DFT results

We ran r²SCAN+rVV10 on Mg2HgTe3 (Cc) (at 300 K) and found that its a-axis phonon thermal conductivity κph is 1.2 W/mK, its b-axis lattice thermal conductivity is 1.0 W/mK and its c-axis lattice thermal conductivity is 1.2 W/mK.

We ran r2SCAN meta-GGA on Rh1 Ru4 Sc5 (P4/mmm, tetragonal) and found that its ε2 at 0.5 eV excluding the intraband (Drude) term is 42, its ε2 at 0.75 eV excluding the intraband (Drude) term is 16, its ε2 at 1 eV excluding the intraband (Drude) term is 8.2, its ε2 at 1.25 eV excluding the intraband (Drude) term is 6.2, its ε2 at 1.5 eV excluding the intraband (Drude) term is 5.3 and its ε2 at 2 eV excluding the intraband (Drude) term is 8.7.

We ran HSE06 hybrid DFT on Br8 Pu1 Sn2 Tl1 (P2/m, monoclinic) and found that its calculated smallest valence-to-conduction band separation at the same k-point is 2.59 eV.

We ran r2SCAN meta-GGA on B4 Ti3 Zn1 (Pmmm, orthorhombic) and found that its stiffness coefficient c44 is 206 GPa, its stiffness coefficient c55 is 211 GPa and its stiffness coefficient c66 is 238 GPa.